compound, symmetry, method, result
Pd4Au4Ge, "I4/mmm, no. 139", PBEsol+DMFT, electronic specific-heat coefficient γ 7.830 mJ/(mol K²)
La5NiGa2, Pbam, r²SCAN, energy above hull (E_hull) 25 meV/atom; cohesive energy 4.17 eV/atom; electronic density of states at the Fermi level N(EF) 0.94 per eV per atom; unenhanced Sommerfeld coefficient γ 17.68 mJ/(mol K²); crystallographic density Dx 6.38 g/cc
Cu2O3, Fdd2, PET-OMAD-S (machine-learned potential), lowest optical-branch frequency at the BZ center (negative for an imaginary mode) 134.2 cm⁻¹; direction-averaged CLTE at 300 K 6.150 10⁻⁶/K; Grüneisen coefficient at a temperature of 300 K 0.480; CP(T = 300 K) 94.90 J/(mol K); S_298.15 92.35 J/(mol K)
YZr2Ga4, "I4/mmm, no. 139", r²SCAN, energy above hull (E_hull) 123 meV/atom; cohesive energy 4.46 eV/atom; electronic density of states at the Fermi level N(EF) 0.72 per eV per atom; unenhanced Sommerfeld coefficient γ 11.83 mJ/(mol K²); crystallographic density Dx 6.56 g/cc
ScPt9In2, "P4/mmm, no. 123", r²SCAN, energy above hull (E_hull) 1 meV/atom; cohesive energy 5.67 eV/atom; electronic density of states at the Fermi level N(EF) 0.72 per eV per atom; unenhanced Sommerfeld coefficient γ 20.3 mJ/(mol K²); crystallographic density Dx 17.53 g/cc; energy of formation including the spin-orbit interaction -0.638 eV/atom
Ca3Ni3PdO8, R-3m, r2SCAN+U, vibrational entropy at 50 K 9 J/(mol K); vibrational entropy at 100 K 52 J/(mol K); vibrational entropy at 200 K 170 J/(mol K); vibrational entropy at 298 K 276 J/(mol K); vibrational entropy at 600 K 507 J/(mol K); vibrational entropy at 1000 K 690 J/(mol K)
La2RhPt7Ge, "Amm2, no. 38", r²SCAN, energy above hull (E_hull) 8 meV/atom; cohesive energy 6.09 eV/atom; electronic density of states at the Fermi level N(EF) 0.43 per eV per atom; unenhanced Sommerfeld coefficient γ 11.2 mJ/(mol K²); crystallographic density Dx 14.52 g/cc; energy of formation including the spin-orbit interaction -0.881 eV/atom
VRuIrGa, "F-43m, no. 216", PBEsol+DMFT, electronic specific-heat coefficient γ 20.524 mJ/(mol K²)
Y5Al2Sn, I4/mcm, r²SCAN, energy above hull (E_hull) 0.0 meV/atom; cohesive energy 4.42 eV/atom; electronic density of states at the Fermi level N(EF) 0.62 per eV per atom; unenhanced Sommerfeld coefficient γ 11.68 mJ/(mol K²); crystallographic density Dx 4.67 g/cc; energy of formation including the spin-orbit interaction -0.542 eV/atom
AlB4P4Sb, "I-4, no. 82", GGA-PBEsol, lowest optical-branch frequency at the BZ center (negative for an imaginary mode) 187.1 cm⁻¹; mean high-frequency relative permittivity 10.91; direction-averaged CLTE at 300 K 3.297 10⁻⁶/K; Grüneisen coefficient at a temperature of 300 K 0.661; CP(T = 300 K) 171.5 J/(mol K); S_298.15 145.6 J/(mol K)
Ca3MgRh, C2/m, r²SCAN, energy above hull (E_hull) 77 meV/atom; cohesive energy 2.89 eV/atom; electronic density of states at the Fermi level N(EF) 0.56 per eV per atom; unenhanced Sommerfeld coefficient γ 6.60 mJ/(mol K²); crystallographic density Dx 2.85 g/cc
La3VO5(OH)3, "P21/m, no. 11", r2SCAN+U, vibrational entropy at 50 K 21 J/(mol K); vibrational entropy at 100 K 76 J/(mol K); vibrational entropy at 200 K 194 J/(mol K); vibrational entropy at 298 K 292 J/(mol K); vibrational entropy at 600 K 504 J/(mol K); vibrational entropy at 1000 K 675 J/(mol K)